Simulation summary

r2SCAN gives the (010) face of orthorhombic Mo3Cr2MnB4 (Amm2, No. 38) (half a plane of B termination above Mo and, on the other side, half a plane of B termination above MoMnB2) an average surface energy of 3.31 J m-2 and a directionally averaged mean tensile surface stress f of 2.6 N/m.